DFT results

When BaSnO3 (Imma) is calculated with MACE-MPA-0 (machine-learned potential), the unit cell volume (Z = 4) is 293.0 Å³.